DFT results

Formula  Symmetry  Functional  Remark  Result
NaTlPuBr6  P-31c, trigonal  r2SCAN+rVV10  -  energy above hull 28 meV/atom; cohesive energy 3.27 eV/atom; density 4.95 g/cm³; formation energy with spin-orbit coupling -1.479 eV/atom
Cu6GaO8Cl  Fm-3m, cubic  r2SCAN  -  energy above hull 0.0 meV/atom; cohesive energy 4.10 eV/atom; density 5.65 g/cm³
Rb4CeDy3S8  R-3m, rhombohedral  r2SCAN+rVV10  -  energy above hull 6 meV/atom; density 4.62 g/cm³; net moment without the 4f moments of Dy 1 μB per formula unit
Ce2H2I3Cl  P3m1, trigonal  r2SCAN+rVV10  -  energy above hull 5 meV/atom; cohesive energy 3.96 eV/atom; density 5.33 g/cm³; formation energy with spin-orbit coupling -1.568 eV/atom
BaLuHO2  P3221, trigonal  r2SCAN  -  energy above hull 0.0 meV/atom; cohesive energy 5.57 eV/atom; density 7.27 g/cm³
Ta2MoO6  P-31m, trigonal  r2SCAN+U  -  energy above hull 143 meV/atom; density 8.58 g/cm³; formation energy with spin-orbit coupling -2.721 eV/atom
Ba4CeV3O12  Im-3m  r2SCAN+U  -  energy above hull 111 meV/atom; density 6.37 g/cm³
Tl3Pr2AcS6  C2/m  r2SCAN+rVV10  4f levels left out  energy above hull 17 meV/atom; density 6.27 g/cm³; formation energy with spin-orbit coupling -1.642 eV/atom
C5H7N9  Pc, monoclinic  r2SCAN+rVV10  -  energy above hull 252 meV/atom; cohesive energy 4.61 eV/atom; density 1.54 g/cm³
Cs3Y3NpSe8  R-3m, rhombohedral  r2SCAN+rVV10  -  energy above hull 1 meV/atom; cohesive energy 4.76 eV/atom; density 5.01 g/cm³; formation energy with spin-orbit coupling -1.962 eV/atom
C7H15ClN2O4  P1  r2SCAN+rVV10  -  energy above hull 457 meV/atom; cohesive energy 4.02 eV/atom; density 1.60 g/cm³
MnH3C7O3  P-1, triclinic  r2SCAN+rVV10  -  energy above hull 383 meV/atom; cohesive energy 5.56 eV/atom; density 1.98 g/cm³